Antisite molybdenum on the magnesium sublattice in Mg1 Mo1 O6 Sr2 (No. 87) was studied in HSE06 hybrid DFT (remark: further charges may be stable), where its (4+/3+) defect level above the top of the valence band equals 3.07 eV, its (4+/3+) defect level below the bottom of the conduction band equals 0.47 eV, its (3+/+) defect level above the top of the valence band equals 3.25 eV and its (3+/+) defect level below the bottom of the conduction band equals 0.29 eV.

Al3 Co2 Pt1 (No. 123) was studied in RPA@PBEsol (remark: doubtful: it includes the strain energy of another functional's geometry), where its formation energy from the elements equals -0.64 eV/atom.

Cu1 Na1 Pa1 S3 (No. 63) was studied in r2SCAN shifted to the HSE06 gap, where its a-axis refractive index at 589 nm equals 2.68, its index of refraction for b-polarized light (589 nm) equals 2.32 and its refractive index at 589 nm for light polarized along c equals 2.67.

Within r2SCAN shifted to the HSE06 gap, Ba2 Ca1 Cr1 N4 (No. 59) is found to have a refractive index in the long-wavelength limit of 2.48, a clamped-ion dielectric permittivity ε(∞) of 6.17, a real part of the complex refractive index at 589 nm of 2.71, a long-wavelength Δn of 0.070, an optical anisotropy Δn (589 nm) of 0.105 and an E<sub>onset</sub> (direct absorption, α = 1/μm) of 2.43 eV.

Within HSE06 hybrid DFT, Ca4 Te3 (No. 166) is found to have a bandgap calculated with spin–orbit coupling (SOC) of 0.00 eV.

O10 Sr4 Zr3 (No. 139) (+1% uniaxial strain along [110]) was studied in r2SCAN meta-GGA, where its unit-cell parameter a equals 4.158 Å, its length of lattice vector c equals 29.23 Å, its calculated density equals 5.154 g/cc, its nearest-neighbor distance averaged over all atoms equals 2.213 Å, its shortest bond length from Zr to its first coordination sphere equals 2.073 Å and its distance from zirconium to the furthest atom in its first coordination sphere equals 2.101 Å.

Within r2SCAN meta-GGA, Ca3 Ga2 Ge2 (No. 12) is found to have a mean imaginary part of the interband dielectric function from 800 to 2500 nm of 11.

Within r2SCAN+rVV10, Ra (110) [Im-3m]/CrO<sub>2</sub> (100) [P4<sub>2</sub>/mnm] is found to have an ideal work of separation of 3.50 J m⁻², a shortest interatomic distance across the interface of 2.47 Å and a contact potential V<sub>c</sub> of -4.12 eV.

Sr2FeRuO6 (P1) was studied in r2SCAN meta-GGA, where its largest atomic magnetic moment equals 3.78 μ_B, its μ<sub>0M</sub> equals 0.00 T and its energy change from FM to the most stable non-FM ordering equals -91 meV per magnetic atom.

Pt1 Se2 (No. 166) (at 600 K) was studied in r2SCAN+rVV10, where its κ<sub>L</sub> equals 27 W/(m·K), its phonon thermal conductivity of the isotopically pure crystal equals 27 W/(m·K), its phonon thermal conductivity for a grain size of 100 nm equals 14 W/(m·K), its thermal diffusivity α (lattice only) equals 15 mm²/s, its constant-volume volumetric heat capacity ρc_v equals 1.80 MJ/(m³ K) and its C<sub>v</sub>-weighted anharmonic phonon linewidth as % of frequency equals 0.72.

CdBeTe2 (Pmc21) (at 600 K) was studied in r2SCAN+rVV10, where its cubic-to-harmonic force ratio in percent at classical thermal displacements equals 29, its percent of heat-carrying phonon scattering due to four-phonon processes equals 23 and its coherence contribution to lattice thermal conductivity in percent equals 2.

Ir1 Mg1 O6 Y2 (No. 14) was studied in r2SCAN meta-GGA, where its vibrational free energy at 50 K equals 65 meV atom⁻¹, its vibrational free energy at 100 K equals 64 meV atom⁻¹, its vibrational free energy at 200 K equals 55 meV atom⁻¹, its vibrational free energy at 298 K equals 39 meV atom⁻¹, its vibrational free energy at 600 K equals -46 meV atom⁻¹ and its vibrational free energy at 1000 K equals -215 meV atom⁻¹.